DFT results

| compound | symmetry | method | remark | direct absorption edge (α = 1 μm⁻¹) [eV] | calculated absorption onset relative to the band gap [eV] | direct absorption edge (α = 10 μm⁻¹) [eV] | direct optical absorption coefficient α at λ = 589 nm [per μm] | limiting efficiency of a 0.5-micrometre-thick solar cell based on the direct absorption spectrum [%] |
|---|---|---|---|---|---|---|---|---|
| C16H8Br2O4 | C2/c | r2SCAN+rVV10 shifted to the HSE06 gap | - | 4.36 | 0.01 | 4.69 | 0.00 | 0.0 |
| Li2HoIO6 | R-3 | r2SCAN shifted to the HSE06 gap | 4f levels left out | 5.21 | 0.29 | 5.79 | 0.00 | 0.0 |
| Be(IO3)2 | C2/c | r2SCAN+rVV10 shifted to the HSE06 gap | - | 4.95 | 0.00 | 5.43 | 0.00 | 0.0 |
| C2H2BNF4 | P21 | r2SCAN+rVV10 shifted to the HSE06 gap | - | 8.05 | 0.12 | 8.45 | 0.00 | 0.0 |
| Pd2CaSr7O12 | R32 | r2SCAN shifted to the HSE06 gap | - | 3.72 | 0.28 | 3.99 | 0.00 | 0.6 |
| C2H4AgN5O5 | Cc | r2SCAN+rVV10 shifted to the HSE06 gap | - | 4.68 | 0.09 | 5.07 | 0.00 | 0.0 |
| RaSi4O9 | P-6c2 | r2SCAN shifted to the HSE06 gap | - | 7.49 | 1.43 | 8.76 | 0.00 | 0.0 |
| C4H9CuNO3 | P21/c | r2SCAN+rVV10 shifted to the HSE06 gap | - | 4.14 | 0.02 | 4.14 | 0.00 | 0.0 |